Computed values

We ran r2SCAN meta-GGA on D022 VPd3 (space group I4/mmm) and found that its wavelength at the reflectance minimum is 560 nm and its reflectance at the dip is 59 %.
When rhombohedral Bi4SeS2 (space group R-3m) is calculated with r2SCAN+rVV10, the elastic constant C11 is 81.1 GPa, the elastic constant C12 is 34.7 GPa, the elastic constant C13 is 28.8 GPa, the elastic constant C33 is 36.0 GPa, the elastic constant C44 is 24.3 GPa and the elastic constant C14 is 13.9 GPa.
We ran SG4 on tetragonal PtAu2Zn3 (space group P4/mmm) (remark: without LO-TO splitting) and found that its top zone-centre optical mode is 200 cm⁻¹.
We ran r2SCAN meta-GGA on tetragonal Zr3ZnAl2 (space group P4/mmm) (remark: metallic, and in good metals electrons carry most of the heat) and found that its electronic thermal conductivity at 300 K from the Wiedemann–Franz law (PBEsol) is 22 W/mK, its B/G is 2.55, its longitudinal sound velocity is 5.35 km s⁻¹, its transverse sound velocity is 2.71 km s⁻¹, its average elastic wave velocity vm is 3.04 km s⁻¹, its Debye temp. is 340 K and its minimum lattice thermal conductivity κ_min is 0.84 W/mK.